Simulation summary

CaSrNaF₅ (P2₁2₁2₁) by r2SCAN => density 3.64 g/cm³, cohesive energy 5.04 eV/atom
HgIn2GaSnP5 (P21) by r2SCAN+rVV10 => density 5.32 g/cm³, energy above competing phases 37 meV/atom, cohesive energy 3.25 eV/atom
SiO₂-La₂O₃-B₂O₃-MgO glass (molar ratio 77.9:13.4:2.9:5.8) by r2SCAN+rVV10 (remark: a learned potential made the glass) => density 3.332 g/cm³, Young's modulus 64.609 GPa, mean coordination of the cations 4.637, mean bond length 1.935 Å, formation energy -3.140 eV/atom
InLaSe₃ (Pnma) by r2SCAN+rVV10 => density 5.80 g/cm³, energy above competing phases 85 meV/atom, cohesive energy 4.44 eV/atom; vs lab value: InLaSe3 (hexagonal): density = 5.78 g/cm³ (directly measured density, not X-ray)
Ba₂Si₅N₈ (Pmn2₁) by r2SCAN => density 4.63 g/cm³, energy above competing phases -18 meV/atom, cohesive energy 5.75 eV/atom
Os₃Te (P6₃/mmc) by r2SCAN => density 18.55 g/cm³, energy above competing phases 1096 meV/atom, cohesive energy 5.62 eV/atom, states at Fermi level 0.86 per eV per atom
In₆MgBa (P4/mmm) by r2SCAN => density 6.09 g/cm³
Ga₃Co (P4₂/mnm) by r2SCAN => density 7.28 g/cm³, energy above competing phases -31 meV/atom, cohesive energy 3.50 eV/atom, states at Fermi level 0.20 per eV per atom
Pd₄Ca₃P₄ (Pmmm) by r2SCAN => density 5.54 g/cm³, energy above competing phases -4 meV/atom, cohesive energy 4.35 eV/atom, states at Fermi level 0.29 per eV per atom
GaNiMnTi (F-43m) by r2SCAN => density 7.23 g/cm³
Na₂CN₂ (sodium carbodiimide) (C2/m) by r2SCAN => density 2.24 g/cm³, energy above competing phases -161 meV/atom, cohesive energy 4.45 eV/atom
GeO₂-doped HfO₂ glass (24 mol% GeO₂) by r2SCAN+rVV10 (remark: a learned potential made the glass) => density 7.96 g/cm³
K2BaCu2O3 (Amm2) by r2SCAN+U => density 4.17 g/cm³, energy above competing phases 14 meV/atom
V₃Li₂Si₃O₁₀ (C2/c) by r2SCAN+U => density 3.50 g/cm³, energy above competing phases 47 meV/atom
RhW (Pmma) by r2SCAN => density 16.28 g/cm³, mean distance to the nearest neighbour 2.717 Å, lattice constant a 13.39 Å, lattice constant b 2.735 Å, lattice constant c 4.790 Å, mean distance from the W site to its 12 nearest neighbours 2.745 Å
GaGeSe (P-3m1) by r2SCAN+D4 => density 5.07 g/cm³, energy above competing phases 15 meV/atom